DFT results

[DFT (r2SCAN)] Cr6S (space group P-31m): volume of the unit cell = 85.11 Å³, number of atoms in the cell = 7
[DFT (PBEsol)] CdPb3S3Se (space group R3m, No. 160): unit-cell volume (hexagonal axes, Z = 3) = 593.6 Å³, volume per atom = 24.73 Å³
[DFT (PBE)] CoB (space group I4_1/amd, No. 141): unit cell volume = 125.1 Å³, number of atoms in the cell = 16
[r²SCAN+rVV10] NbPSe (space group Immm, No. 71): cell volume V = 209.3 Å³, number of formula units Z = 4
[DFT (PBEsol)] BaFeN3 (space group Cmcm, No. 63): volume of the unit cell (Z = 4) = 331.2 Å³
[DFT (PBE)] Hf2ZrTiO8 (space group Amm2, No. 38): unit-cell volume = 267.3 Å³, number of formula units Z = 2
[DFT (r2SCAN)] Pr4CuS3 (space group I4/mmm): unit cell volume (Z = 2) = 400.3 Å³, volume per atom = 25.02 Å³
[HSEsol] AgMg2GaTe4 (space group I-42m, No. 121): unit cell volume (16 atoms) = 501.8 Å³
[DFT (PBEsol)] SrAl2S4 (space group I422): unit cell volume (Z = 2) = 318.2 Å³
[SevenNet-l3i5 (machine-learned potential)] Ni2In3 (space group P-3m1, No. 164): volume of the conventional unit cell (Z = 1) = 91.06 Å³, volume per atom = 18.21 Å³
[r²SCAN+rVV10] Tl3InAs2 (space group Ibam, No. 72): unit cell volume = 694.1 Å³, number of formula units Z = 4
[MACE-MPA-0 (machine-learned potential)] Ca2SnO4 (space group Pbam, No. 55): volume of the conventional unit cell = 189.1 Å³, number of atoms in the cell = 14, volume per atom = 13.51 Å³
[DFT (r2SCAN)] BaMg2PtSi (space group I4mm, No. 107): cell volume V = 234.5 Å³, number of atoms in the cell = 10, volume per atom = 23.45 Å³
[PET-MAD-S 1.6 (machine-learned potential)] Cs2TiWI6 (space group P-3m1): volume of the unit cell (10 atoms) = 371.9 Å³
[HSE12s] Ti2WC2 (space group P4/mbm, No. 127): cell volume V (10 atoms) = 103.5 Å³
[PET-OMat-S (machine-learned potential)] In4Al3Sb4As3 (space group Imm2): unit cell volume = 861.6 Å³, number of formula units Z = 2, volume per atom = 30.77 Å³
[DFT (PBEsol)] Sc4ZrN4 (space group I4/m): unit cell volume = 227.6 Å³, number of formula units Z = 2, volume per atom = 12.64 Å³
[DFT (r2SCAN)] Heusler Co2MnSi (space group Fm-3m): unit cell volume (Z = 4) = 174.7 Å³
[DFT (r2SCAN)] Sn5Ge4Pb3 (space group Cm, No. 8): unit cell volume = 777.3 Å³, number of atoms in the cell = 24
[BLYP] spinel MnFe2O4: unit cell volume (Z = 8) = 621.0 Å³, volume per atom = 11.09 Å³
[DFT (r2SCAN)] Au2GeP2 (space group C2/m, No. 12): unit cell volume (20 atoms) = 388.0 Å³, volume per atom = 19.40 Å³
[PET-OMAD-S (machine-learned potential)] BeAg2SnS4 (space group I-42m, No. 121): unit cell volume = 328.0 Å³, number of atoms in the cell = 16, volume per atom = 20.50 Å³
[DFT (r2SCAN)] SrRhGa4 (space group Pmma): volume of the conventional unit cell (12 atoms) = 232.3 Å³, volume per atom = 19.36 Å³
[DFT (PBEsol)] SnSO3 (space group P2_1/m, No. 11): unit cell volume = 146.8 Å³, number of formula units Z = 2, volume per atom = 14.68 Å³